## Ti3C2 in P-3m1
hybrid DFT (HSE06) results
unit cell volume: 59.49 Å³
number of atoms in the cell: 5

## V2Fe in I4/mmm, #139
DFT (r2SCAN) results
remark: doubtful
volume of the conventional unit cell (Z = 2): 75.47 Å³

## ε-FeSi in P213
DFT (PBEsol) results
unit cell volume (8 atoms): 86.50 Å³

## MgCd7Te8 in P3m1, #156
DFT (r2SCAN) results
conventional cell volume: 561.6 Å³
number of formula units Z: 1

## RhOF in Pnma, #62
DFT (r2SCAN) results
unit cell volume (12 atoms): 145.4 Å³

## Zn2Ni2O5 in C2/m, #12
r²SCAN+U results
unit cell volume (Z = 4): 359.6 Å³

## Dy4Ir7Ge6 in Im-3m, #229
DFT (r2SCAN) results
unit cell volume: 581.4 Å³
number of atoms in the cell: 34

## NdFe2Ge2 in I4/mmm, #139
DFT (r2SCAN) results
cell volume V (Z = 2): 175.6 Å³